Formula  Space group  Method  Volume of the conventional unit cell [Å³]  Number of formula units Z
monoclinic cadmium zinc oxide (CdZn3O4)  Cm, monoclinic  MACE-MPA-0 (machine-learned potential)  215.4  2